Calculated properties

We ran an independent-particle absorption spectrum with spin-orbit coupling (r²SCAN, with r²SCAN+rVV10's shift) on monoclinic Bi2AuGeSe5 (P2/m) (gap: own, wavelength: 589, thickness: 500) and found that its theoretical height of the onset of absorption above the band gap with spin-orbit coupling is 0.29 eV, its refractive index at 589 nm with spin-orbit coupling is 4.49 and its birefringence at 589 nm with spin-orbit coupling is 0.634.